First-principles data

[RPA@r2SCAN] trigonal GaN₂Sc [No. 164]: energy of formation = -1.08 eV per atom
[r2SCAN+U] triclinic CeCrF₈Na₂ [No. 2]: energy of formation = -3.44 eV per atom